Crystal & Symmetry & Method & Energy above hull [meV/atom] & Cohesive energy [eV/atom] & States at Fermi level [per eV per atom] & Unenhanced Sommerfeld coefficient [mJ/(mol K²)] & Density [g/cm³] \\
\hline
Zr4N5 & I4/m & DFT (r2SCAN) & 56 & 6.98 & 0.19 & 4.05 & 6.15 \\